First-principles data

| formula | symmetry | method | ∂Pa/∂T at constant strain at room temperature [MPa/K] | thermal pressure slope ∂Pth/∂T along b at room temperature [MPa/K] | thermal pressure coefficient along the c axis at room temperature [MPa/K] |
|---|---|---|---|---|---|
| MgHf2O5 | Cmcm | r2SCAN meta-GGA | 2.4 | 2.5 | 2.7 |